First-principles data

| Formula | Symmetry | Case | Functional | Remark | Result |
|---|---|---|---|---|---|
| a-Ge₀.₉Hf₀.₁O₂/gallium nitride heterojunction | - | - | r2SCAN with hybrid band edges | a learned potential made the glass | valence-edge offset (barrier for holes from the semiconductor into the insulator) 2.398 eV |
| B2 iron monoaluminide | - | - | RPBE | in the listed cell's axes, as a mean over any domains of the calculated P4/mmm structure | C11 219 GPa; C12 90.8 GPa; C13 90.8 GPa; C33 219 GPa; C44 126 GPa; C66 126 GPa |
| TaInCa₂O₆ | C2/m, no. 12 | - | DFT-r2SCAN | - | B/G 2.13; longitudinal acoustic velocity 6.64 km/s; vt 3.57 km/s; mean acoustic wave velocity 3.98 km/s; Debye temperature 509 K; κL,min 1.4 W/(m·K) |
| Sr2AgCuO4 | P4/mmm | - | HSE06 with spin–orbit coupling | - | intrinsic σ/τ along the a axis at 300 K 190 ×10¹⁸ per Ω m s; intrinsic σ/τ along the a axis at 600 K 190 ×10¹⁸ per Ω m s; intrinsic σ/τ along the a axis at 900 K 200 ×10¹⁸ per Ω m s; ratio of c-axis electrical conductivity to relaxation time at 300 K without doping 6.5 ×10¹⁸ per Ω m s; ratio of c-axis electrical conductivity to relaxation time at 600 K without doping 6.5 ×10¹⁸ per Ω m s; ratio of c-axis electrical conductivity to relaxation time at 900 K without doping 6.6 ×10¹⁸ per Ω m s |
| R3m GeTe(11-20) on Pnnm RuSb2(010) | - | - | r2SCAN+rVV10 with HSE06 band edges | - | conduction-band offset (film minus the substrate) 0.58 eV |
| amorphous Sn61Si27In12 oxide | - | - | r2SCAN with HSE06's shift | a learned potential made the glass | refractive index n at λ = 633 nm 1.910 |
| PtLa₅Ge₂ | Pbam, no. 55 | - | DFT-r2SCAN | - | electric field gradient Vzz at Ge -3.20 ×10²¹ V/m²; Ge quadrupolar asymmetry parameter ηQ 0.92; magnitude of CQ(Ge) 15.2 MHz; highest NQR transition frequency for Ge 2.35 MHz |
| In₂TlRbI₄ | P2/m, no. 10 | neutral vacancy on the I sublattice (next to 3 In, 1 Rb and 2 Tl), supercell size: 32 atoms | DFT-r2SCAN | - | total magnetization of the cell 1 Bohr magnetons; largest on-site spin moment 0.147 Bohr magnetons |
| CrZn₂SbO₆ | P2₁/m, no. 11 | - | r2SCAN+U | - | shortest Sb–O distance 1.95 Å; shortest Zn–O distance 1.97 Å; shortest Cr–O distance 1.99 Å |
| SnRbH₃ | Pnma, no. 62 | - | DFT-r2SCAN | - | m*h,∥c 0.96 m_e; m*h,b 2.6 m_e; a-axis hole effective mass 12 m_e |
| Rh₂Ir₂ZrSc₃ | P4mm, no. 99 | - | PET-OMAD-S (machine-learned potential) | - | compression modulus 154 GPa |
| Bi2OSe2 | P4/nmm | - | r2SCAN with spin–orbit coupling | The undoped crystal's own electrons and holes change the coefficient by 10 μV/K or more up to 10¹⁹ per cm³ at 600 K and up to 10²⁰ at 900 K, and the second set's often at heavier doping and lower temperature too. Those values, of which some even have their sign reversed, hang on the gap, and on giving electrons and holes the same relaxation time. r2SCAN usually makes a gap too narrow. HSE06 gives these bands a gap of 0.48 eV | Seebeck coefficient Sa of the undoped material at 300 K -192 uV/K; Seebeck coefficient Sa of the undoped material at 600 K -118 uV/K; Seebeck coefficient Sa of the undoped material at 900 K -89 uV/K; intrinsic c-axis thermopower at 300 K 583 uV/K; intrinsic c-axis thermopower at 600 K 249 uV/K; intrinsic c-axis thermopower at 900 K 118 uV/K |